Calculated properties

compound; space group; method; unit-cell volume (8 atoms) [Å³]
Mg2NiAl; P63/mmc, no. 194; EAM (force field); 152.3